Computed values

Cd2SbTaAs4 [Pmm2] / optB86b-vdW / unit cell volume (8 atoms) 228.2 Å³
Ru-Ir-Co compound Ru2Ir3Co [Amm2] / SevenNet-0 (machine-learned potential) / unit cell volume 166.3 Å³ / number of formula units Z 2